Calculated properties

VWRu in P4/nmm, 99Ru Mössbauer spectrum by r2SCAN => chemical isomer shift of Ru relative to ruthenium metal -0.05 mm/s, quadrupole coupling eQV_zz at the Ru site -0.09 mm/s, zz component of the Ru electric-field-gradient tensor in its principal axis system -1.11 ×10²¹ V/m², EFG asymmetry parameter η at the Ru site 0.00
Sc2IrIn in #123 by r2SCAN => occupation n_3d per Sc atom 1.8, centroid of the occupied Sc 3d PDOS (EF = 0) -2.64 eV, occupation n_5d per Ir atom 8.1, centroid of the occupied Ir 5d PDOS (EF = 0) -3.48 eV, occupation n_5s per In atom 1.2, centroid of the occupied In 5s PDOS (EF = 0) -5.96 eV
La3ZnGaSe7 in #173 by r2SCAN+rVV10 shifted to the HSE06 gap => calculated offset of the absorption onset above the band gap 0.55 eV, lowest photon energy with direct absorption coefficient α_dir ≥ 10 μm⁻¹ 3.38 eV, α at 589 nm (direct transitions only) 0.00 per μm, ideal solar conversion efficiency of a 0.5 micron thick PV cell without phonon-assisted absorption 4.3 %
P-3m1 Sb2Te(0001)/Pnma MoO3(100) junction by r2SCAN+rVV10 (remark: this method failed a lab check: work of separation) => ideal work of separation 0.37 J m-2
Ir4Sn3Pb5 in #215 by LDA => formation energy from the elements 0.09 eV/atom
Sr2GdO4 in #55, at 300 K by r2SCAN => third- to second-order force ratio F3/F2 in percent at classical thermal displacements 21, percentage share of four-phonon interactions in the scattering of heat-conducting phonons 7, percentage contribution of tunneling to thermal conductivity 5
Ca4LaO(BO3)3 in Cm by r2SCAN => shear modulus μ 41.3 GPa, Young's modulus 109 GPa, Poisson's coefficient ν 0.32, density 3.51 g/cc, bulk modulus −V(∂P/∂V) 102 GPa, A^U 0.21
C6H6AgClN4O4 in #2, n-type carriers by r2SCAN + spin-orbit coupling => (PF/τ)_max (300 K) 12 ×10¹⁰ W/(m K² s), (PF/τ)_max (600 K) 18 ×10¹⁰ W/(m K² s), (PF/τ)_max (900 K) 19 ×10¹⁰ W/(m K² s)
Ag2SiTe2Se in Cmc21 by r2SCAN+rVV10 and r2SCAN (remark: signs depend on the cell's orientation) => piezoelectric charge coefficient d15 -9.0 pC/N, piezoelectric charge coefficient d24 -5.5 pC/N, piezoelectric charge coefficient d31 2.7 pC/N, piezoelectric charge coefficient d32 -2.6 pC/N, piezoelectric charge coefficient d33 -2.5 pC/N
Zn4Ta2O9 in #60 by r2SCAN => occupation n_3d per Zn atom 9.9, DOS-weighted average of E − E_VBM over occupied Zn 3d states -4.44 eV, occupation n_5d per Ta atom 2.3, DOS-weighted average of E − E_VBM over occupied Ta 5d states -3.96 eV, occupation n_2p per O atom 5.1, DOS-weighted average of E − E_VBM over occupied O 2p states -2.85 eV
ordered Si0.1Ge0.9 in #8 by LDA (remark: doubtful: the gap is so narrow that the bands may be crossed or inverted) => calculated lowest direct bandgap 0.123 eV
BaRu2O6 in #55 by r2SCAN => E_hull 62 meV atom⁻¹, cohesive energy Ec 5.12 eV/atom, density 6.22 g/cc